Simulation summary

Compound	Space group	Theory	Result	measured
Li2AgLaCl6	R3	r2SCAN meta-GGA	energy above hull 59 meV/atom; cohesive energy 3.79 eV/atom; density 3.34 g/cm³	-
tetragonal Al2CrS4	I-4, #82	r2SCAN meta-GGA	energy above hull 64 meV/atom; cohesive energy 4.30 eV/atom; density 2.54 g/cm³	Al2CrS4 (spinel, Fd-3m): density 3.19 g/cm³ (X-ray density)
tetragonal GaIn2Ir	I41/amd, #141	r2SCAN meta-GGA	energy above hull 83 meV/atom; cohesive energy 3.94 eV/atom; density 6.79 g/cm³; formation energy with spin-orbit coupling -0.244 eV/atom	-
cubic Ba4GeP4	P-43n, #218	r2SCAN+rVV10	energy above hull 0.0 meV/atom; cohesive energy 4.17 eV/atom; density 4.41 g/cm³	-
orthorhombic Ba2MnPaS5	Cmc21, #36	r2SCAN+rVV10	energy above hull 22 meV/atom; cohesive energy 5.37 eV/atom; density 5.02 g/cm³; formation energy with spin-orbit coupling -2.014 eV/atom	-
monoclinic Cl3PZn3	Pm, #6	r2SCAN+rVV10	energy above hull 3 meV/atom; cohesive energy 2.79 eV/atom; density 3.37 g/cm³	-
monoclinic C13H13Cl2NO	P21, #4	r2SCAN+rVV10	energy above hull 304 meV/atom; cohesive energy 4.76 eV/atom; density 1.52 g/cm³	-
La2(SO4)3	C2/c	r2SCAN meta-GGA	energy above hull 0.0 meV/atom; cohesive energy 5.33 eV/atom; density 3.74 g/cm³	density 3.6 g/cm³ (given as specific gravity)
AgHg2O2(NO3)	Pnma	r2SCAN+rVV10	energy above hull 0.0 meV/atom; cohesive energy 3.04 eV/atom; density 7.94 g/cm³; formation energy with spin-orbit coupling -0.402 eV/atom	-
monoclinic AuO8P2Pa	C2/m, #12	r2SCAN meta-GGA	energy above hull 17 meV/atom; cohesive energy 5.76 eV/atom; density 4.74 g/cm³; formation energy with spin-orbit coupling -2.489 eV/atom	-
monoclinic CuMnO6Sr3	C2/c, #15	r2SCAN+U	energy above hull 16 meV/atom; density 5.46 g/cm³	-
monoclinic AsMg2P3Si2	C2, #5	r2SCAN meta-GGA	energy above hull 3 meV/atom; cohesive energy 3.72 eV/atom; density 2.64 g/cm³	-